First-principles data

hexagonal RuMnGe (P-62m, No. 189) was studied in DFT-r2SCAN, where its bulk modulus B equals 172 GPa.

orthorhombic PbRb2O3 (Cmc2_1, No. 36) was studied in DFT-r2SCAN, where its bulk modulus B equals 44 GPa.

Within DFT-r2SCAN, cubic Sn2Mn3Ti3 (Pn-3m, No. 224) is found to have a bulk modulus B of 96 GPa.

Within DFT-r2SCAN, orthorhombic Fe3MoB4 (Pmmn, No. 59) is found to have a bulk modulus B of 242 GPa.

monoclinic PbInTi4 (C2/m, No. 12) (2 + 2 superlattice) was studied in PET-OMat-S (machine-learned potential), where its bulk modulus B equals 98 GPa.

Within DFT-r2SCAN, tetragonal AlInMgTe4 (I-4, No. 82) is found to have a bulk modulus B of 27 GPa.

Within r²SCAN+rVV10, monoclinic SnCa2SrSe4 (P2/m, No. 10) is found to have a bulk modulus B of 52 GPa.

Within DFT-r2SCAN, orthorhombic InMgSc3 (Cmcm, No. 63) is found to have a bulk modulus B of 62 GPa.

Within r²SCAN+rVV10, orthorhombic TbTe3 (Cmcm, No. 63) is found to have a bulk modulus B of 47 GPa.

hexagonal SnAgBa (P6_3/mmc, No. 194) was studied in DFT-PBEsol, where its bulk modulus B equals 41 GPa.

tetragonal CoMnScB2 (I-4m2, No. 119) was studied in DFT-r2SCAN, where its bulk modulus B equals 183 GPa.

Within DFT-r2SCAN, HfIrPdAl (F-43m) is found to have a bulk modulus B of 200 GPa.

tetragonal In3Rh4Zr (I4/mmm, No. 139) was studied in DFT-r2SCAN, where its bulk modulus B equals 175 GPa.

Within DFT-r2SCAN, trigonal RhLaTe (P3m1, No. 156) is found to have a bulk modulus B of 94 GPa.

monoclinic Sc4SiAsSe2 (P2/m, No. 10) was studied in DFT-r2SCAN, where its bulk modulus B equals 85 GPa.

tetragonal SnLa5Sb4 (I4/m, No. 87) was studied in r²SCAN+rVV10, where its bulk modulus B equals 55 GPa.

tetragonal AgScLa (P4/nmm, No. 129) was studied in DFT-r2SCAN, where its bulk modulus B equals 56 GPa.

orthorhombic AgNdAs2 (Pnma, No. 62) was studied in DFT-r2SCAN, where its bulk modulus B equals 81 GPa.

rhombohedral Ca3N2 (R-3c, No. 167) was studied in DFT-r2SCAN, where its bulk modulus B equals 77 GPa.

Within DFT-r2SCAN, tetragonal Pd5HfAs (P4/mmm, No. 123) is found to have a bulk modulus B of 169 GPa.

Within DFT-r2SCAN, tetragonal Ag4Sc3La (P4/mmm, No. 123) is found to have a bulk modulus B of 76 GPa.

orthorhombic HfCrAgS4 (Imma, No. 74) was studied in DFT-r2SCAN, where its bulk modulus B equals 82 GPa.

Within DFT-PBEsol, cubic Cu7Co (Fm-3m, No. 225) (remark: not the ground state) is found to have a bulk modulus B of 172 GPa.

trigonal Sc2Ge2Se5 (P-3m1, No. 164) was studied in r²SCAN+rVV10, where its bulk modulus B equals 43 GPa.